r2SCAN predicts that ScMg3Ni4 in P4/mmm has an E_above_hull of 101 meV atom⁻¹, a cohesive energy per atom of 3.66 eV/atom, a total density of states (TDOS) at E_F of 0.44 per eV per atom, an unrenormalized Sommerfeld coefficient γ_0 of 8.24 mJ/(mol K²) and a density ρ of 5.13 g/cc.
PBEsol+DMFT predicts that Mg3Y2Co2 intermetallic in P2/m, No. 10 has a linear specific heat coefficient γ of 17.038 mJ/(mol K²).
PBEsol+DMFT gives Ru3Se4 in R-3m a linear specific heat coefficient γ of 25.480 mJ/(mol K²).
r2SCAN+rVV10 gives Ba2Ni2Ir intermetallic in R-3m, No. 166 an E_above_hull of 4 meV atom⁻¹, a cohesive energy per atom of 4.51 eV/atom, a total density of states (TDOS) at E_F of 0.53 per eV per atom, an unrenormalized Sommerfeld coefficient γ_0 of 6.20 mJ/(mol K²), a density ρ of 6.73 g/cc and a formation energy with SOC of -0.135 eV/atom.
r2SCAN predicts that Y2CoPt intermetallic in Pmc2_1, No. 26 has an E_above_hull of 105 meV atom⁻¹, a cohesive energy per atom of 5.33 eV/atom, a total density of states (TDOS) at E_F of 0.59 per eV per atom, an unrenormalized Sommerfeld coefficient γ_0 of 5.60 mJ/(mol K²), a density ρ of 8.23 g/cc and a formation energy with SOC of -0.656 eV/atom.
r2SCAN+U+rVV10 gives sodium vanadium bromide (NaV3Br8) in R-3m, No. 166 an E_above_hull of 21 meV atom⁻¹, a total density of states (TDOS) at E_F of 0.34 per eV per atom, an unrenormalized Sommerfeld coefficient γ_0 of 9.6 mJ/(mol K²) and a density ρ of 4.28 g/cc.
r2SCAN+rVV10 gives Fe2SeS in P4mm a vibrational entropy S_vib at T = 50 K of 13.6 J/(mol K), a vibrational entropy S_vib at T = 100 K of 39.6 J/(mol K), a vibrational entropy S_vib at T = 200 K of 87.6 J/(mol K), a vibrational entropy S_vib at T = 298 K of 122.4 J/(mol K), a vibrational entropy S_vib at T = 600 K of 188.8 J/(mol K) and a vibrational entropy S_vib at T = 1000 K of 239.2 J/(mol K).
r2SCAN+rVV10 gives cobalt palladium telluride (CoPd3Te8) in C2/m, No. 12 an E_above_hull of 5 meV atom⁻¹, a cohesive energy per atom of 3.50 eV/atom, a total density of states (TDOS) at E_F of 0.35 per eV per atom, an unrenormalized Sommerfeld coefficient γ_0 of 10.0 mJ/(mol K²), a density ρ of 8.06 g/cc and a formation energy with SOC of -0.303 eV/atom.